Nb2Ir3Ru3 (P-6m2, hexagonal), 1/1 superlattice by PBEsol -> ΔHf -0.39 eV per atom
strontium hydride chloride (P4/nmm, tetragonal) by r²SCAN+rVV10 -> ΔHf -1.88 eV per atom
Rh2Co8Ni (C2/m) by r²SCAN+rVV10 (remark: doubtful: it includes the strain energy of another functional's geometry) -> ΔHf 0.00 eV per atom
TaTiAlC (P63/mmc, hexagonal), randomly substituted solid solution by r²SCAN -> ΔHf -0.73 eV per atom
WOTe7Cl5 (Pcca) by r²SCAN+rVV10 -> ΔHf -0.68 eV per atom
rocksalt yttrium monosulphide by PET-OMat-S (machine-learned potential) -> ΔHf -2.02 eV per atom
BaYCuFeO5 (P4mm, tetragonal) by r²SCAN -> ΔHf -2.44 eV per atom
CsPbHoCl6 (P312, trigonal) by r²SCAN+rVV10 -> ΔHf -2.20 eV per atom